DFT results

TaWS3Te in P3m1 was studied in rev-vdW-DF2, where its unit cell volume equals 121.5 Å³, its number of formula units Z equals 1 and its volume per atom equals 20.24 Å³.